With WC, we obtain for BaSrPdAg (space group F-43m) a conventional cell volume (16 atoms) of 439.2 Å³.
Calculations on Y2IrZn16 (space group R3m) with r²SCAN yield a conventional cell volume (hexagonal axes) of 879.5 Å³ and a number of atoms in the cell of 57.
With r²SCAN, we obtain for RbLiGeF6 (space group P312) a conventional cell volume of 138.6 Å³ and a number of atoms in the cell of 9.
With r²SCAN, we obtain for NaCrS2 (space group R3m) a conventional cell volume (hexagonal axes, Z = 3) of 217.1 Å³.
Calculations on WTi2VO8 (space group Cmmm) with r²SCAN (remark: not the ground state) yield a conventional cell volume (24 atoms) of 255.8 Å³.
Calculations on MgSnN2 (space group I4_1/amd) with SG4 yield a conventional cell volume of 178.0 Å³ and a number of atoms in the cell of 16.
Calculations on ScZn2 (space group Cmmm) with r²SCAN yield a conventional cell volume (6 atoms) of 102.5 Å³ and a volume per atom of 17.09 Å³.
With r²SCAN, we obtain for Ba2YbBiO6 (space group R-3) a conventional cell volume (hexagonal axes) of 467.1 Å³ and a number of atoms in the cell of 30.
With r2SCAN+U, we obtain for Zr2MoO6 (space group P-1) a conventional cell volume of 102.2 Å³ and a number of atoms in the cell of 9.
Calculations on TiPtAuLi (space group I-4m2) with PBEsol yield a conventional cell volume (Z = 2) of 118.5 Å³.
With MACE-MPA-0 (machine-learned potential), we obtain for Rb2MgZnAu2Te4 (space group C222) a conventional cell volume of 709.8 Å³ and a number of formula units Z of 2.
With rigid-ion Morse (force field), we obtain for Mg2TiO4 (space group I-42d) a conventional cell volume (28 atoms) of 357.1 Å³.
Calculations on Hf3ZrTi4Al6 (space group Imm2) with MACE-MPA-0 (machine-learned potential) yield a conventional cell volume of 500.8 Å³ and a number of atoms in the cell of 28.
Calculations on BaIn2BiSb (space group R-3m) with r2SCAN+rVV10 yield a conventional cell volume (hexagonal axes) of 1090 Å³ and a number of atoms in the cell of 30.
With LDA, we obtain for AgCd2AlS4 (space group I-42m) a conventional cell volume (Z = 2) of 350.5 Å³ and a volume per atom of 21.91 Å³.
With r²SCAN, we obtain for CaGaAs (space group Pnma) a conventional cell volume (Z = 4) of 280.4 Å³.
Calculations on InGa3AlSb5 (space group Cm) with r²SCAN yield a conventional cell volume of 604.7 Å³ and a number of formula units Z of 2.
Calculations on SrInB2O6 (space group R-3) with MACE-MPA-0 (machine-learned potential) yield a conventional cell volume (hexagonal axes) of 391.5 Å³ and a number of formula units Z of 3.
With PET-OMat-S (machine-learned potential), we obtain for ordered Sn0.5Ge0.5N (space group P6_3/mmc) a conventional cell volume of 112.9 Å³ and a number of atoms in the cell of 8.
With PBE, we obtain for zinc blende ZnS a conventional cell volume (Z = 4) of 160.5 Å³ and a volume per atom of 20.06 Å³.
Calculations on cubic BaBiO3 (space group Fm-3m) with MACE-MPA-0 (machine-learned potential) (remark: doubtful: this method may have relaxed the cell to another structure than the given one) yield a conventional cell volume (40 atoms) of 692.6 Å³.
Calculations on Ca2Pd3Cu (space group R-3m) with r²SCAN yield a conventional cell volume (hexagonal axes, Z = 3) of 327.6 Å³.
With r2SCAN+D3(BJ)-ATM, we obtain for ScZrN (space group P-6m2) a conventional cell volume (Z = 2) of 94.53 Å³.
Calculations on CdZn3S4 (space group I-42m) with r²SCAN yield a conventional cell volume of 333.9 Å³ and a number of formula units Z of 2.
Calculations on ordered Si0.5Ge0.5 (space group R-3m) with PBEsol yield a conventional cell volume (hexagonal axes, 12 atoms) of 255.8 Å³.
Calculations on zinc blende BeS with PET-OMat-S+D3(BJ) (machine-learned potential) yield a conventional cell volume (8 atoms) of 111.8 Å³ and a volume per atom of 13.97 Å³.
With HSE06, we obtain for Zn2Si2P3Sb (space group C2) a conventional cell volume of 335.2 Å³, a number of formula units Z of 2 and a volume per atom of 20.95 Å³.
With r2SCAN+rVV10, we obtain for ZnGaSnSb3 (space group Imm2) a conventional cell volume (Z = 2) of 363.5 Å³.
With r2SCAN+rVV10, we obtain for AlIrCl6 (space group C2) a conventional cell volume (16 atoms) of 352.5 Å³ and a volume per atom of 22.03 Å³.
With HSE06+D3, we obtain for Ag2CdSnTe4 (space group I-42m) a conventional cell volume (16 atoms) of 514.6 Å³.
Calculations on Y2MoN3 (space group P-1) with r²SCAN yield a conventional cell volume (24 atoms) of 306.5 Å³ and a volume per atom of 12.77 Å³.
Calculations on Ti3Ni4 (space group R-3) with PBE yield a conventional cell volume (hexagonal axes, 42 atoms) of 554.0 Å³.